Computed values

ZrIr₃Ge₂Si₂ (Pm); r²SCAN; density: 10.69 g/cm³; mean distance to the nearest neighbour: 2.445 Å; lattice constant a: 5.769 Å; lattice constant b: 3.754 Å; lattice constant c: 6.293 Å; β of the conventional cell: 97.66 °
CaIr₂P (I4₁/amd); r²SCAN; permittivity at 633 nm (ε1): 5.2; permittivity at 633 nm (ε2): 25
Mg3Pd4Ag (R-3m); r²SCAN; permittivity at 633 nm (ε1): -7.3; permittivity at 633 nm (ε2): 11
Ga₃AlBi₃N (Pmm2); GGA-PBEsol; lowest optical phonon at the zone centre (negative if imaginary): 15.87 cm⁻¹
YGe(001) [Cmcm] on Ge₂As₂Te₅(0001) [P3̄m1]; r2SCAN+rVV10; shortest distance across: 2.88 Å; interface dipole: -1.29 eV
BaNiSi (Pnma); r²SCAN; elastic constant (C11): 70.4 GPa; elastic constant (C12): 16.0 GPa; elastic constant (C13): 34.3 GPa; elastic constant (C22): 167 GPa; elastic constant (C23): 17.8 GPa; elastic constant (C33): 78.6 GPa
L12 YPt₃; r²SCAN; electron phonon coupling lambda: 0.28; three lowest branches share of lambda: 45 %; superconducting temperature: 0.00 K; superconducting temperature anisotropic: 0.00 K; Sommerfeld coefficient with phonon enhancement: 8.7 mJ/(K² mol of formula units); states of both spins at Fermi level: 0.72 per eV per atom
RbLiMgTe₂ (I4̄m2); PET-OMAD-S (machine-learned potential); volume: 31.0 Å³ per atom
Zr3TiO8 (I-42m); r²SCAN; refractive indices for light polarised (across c): 2.338; refractive indices for light polarised (along c): 2.196
norsethite BaMg(CO₃)₂ (R3̄c), Mgᵢ center; HSE (remark: further charges may be stable); transition level above valence band (+2/+1): 3.88 eV; transition level below conduction band (+2/+1): 2.40 eV; transition level above valence band (+1/0): 4.03 eV; transition level below conduction band (+1/0): 2.25 eV
α-Mg₂C₃ (110), Mg termination above C, from the bulk band edges; r²SCAN; surface ionization energy: 3.38 eV
Rb₄La₃CeS₈ (R3̄m); r2SCAN+rVV10; energy above hull: 0.0 meV/atom; cohesive energy: 4.99 eV/atom; density: 3.97 g/cm³
Mg₂MnVO₄ (R3̄m); r2SCAN+U; calculated band gap: 1.40 eV
MgMnC₂O₆ (R3̄), -1% isotropic strain within the (101̄0) plane; HSE (remark: without LO-TO splitting); highest zone-center phonon: 1492 cm⁻¹
Cs₃NaIrO₄ (C2/c); HSE; calculated band gap: 2.43 eV
TiAu3 (P4/mmm); vdW-DF3-opt2; formation energy: -0.29 eV per atom
MgAgZnGa2 (Cmcm); r²SCAN; colour CIELAB (L*): 91; colour CIELAB (a*): 0.00; colour CIELAB (b*): 1; colour CIELAB (C*): 1
Mg2Zr3NiIr2Al (Amm2); r²SCAN; electrons per atom (filled shells, Zr 4d): 3.2; band centre from the Fermi level (filled shells, Zr 4d): -2.44 eV; electrons per atom (filled shells, Ni 3d): 9.0; band centre from the Fermi level (filled shells, Ni 3d): -2.01 eV; electrons per atom (filled shells, Ir 5d): 8.1; band centre from the Fermi level (filled shells, Ir 5d): -3.10 eV
I4/mmm In(110) on Pnma CaMnO3(010); r2SCAN+rVV10; shortest distance across: 2.14 Å; interface dipole: -2.05 eV
BaZnPF (P4/nmm), Ni on Zn's site, in the growth that favours it most; r2SCAN with HSE06 band edges; formation energy with Fermi level at valence band top (charge 0): 0.89 eV; formation energy with Fermi level at valence band top (charge -1): 1.89 eV; formation energy with Fermi level at valence band top (charge -2): 3.30 eV
Ca2MgCrN4 (Pmn21); r²SCAN; mean Bader charge (Ca): 1.48 e; mean Bader charge (Mg): 1.69 e; mean Bader charge (Cr): 1.83 e; mean Bader charge (N): -1.62 e
La₆Ir₃Pt (P2₁/m); r²SCAN; electrons per atom (filled shells, La 5d): 2.1; band centre from the Fermi level (filled shells, La 5d): -2.39 eV; electrons per atom (filled shells, La 4f): 0.2; band centre from the Fermi level (filled shells, La 4f): -2.34 eV; electrons per atom (filled shells, Ir 5d): 8.0; band centre from the Fermi level (filled shells, Ir 5d): -2.67 eV
Er₃Si₃O₁₀F (P2₁/c); r²SCAN; distance to the next valence band: 0.00 eV
Co₃Ir (Pm3̄m); r²SCAN; site moments (Co): 2.14 μB; site moments (Ir): 0.84 μB